AgBiO2 [R-3m]
functional: optB86b-vdW
net magnetic moment: 0.00 μB/formula unit

PdNi3 [Fm-3m]
functional: GGA-PBE
remark: another spin order may be lower
net magnetic moment: 1.99 μB/formula unit

Cr3Pt5 [Cmmm]
functional: r2SCAN meta-GGA
net magnetic moment: 10.26 μB/formula unit

MgGeTeO6 [P-31c]
functional: HSE06 hybrid DFT
net magnetic moment: 0.00 μB/formula unit